Computed values

r2SCAN meta-GGA run on orthorhombic La4Ge2N (Cmce, No. 64) finished: energy above hull = 50 meV/atom, cohesive energy = 5.08 eV/atom, states at Fermi level = 0.58 per eV per atom, unenhanced Sommerfeld coefficient = 9.66 mJ/(mol K²), density = 6.12 g/cm³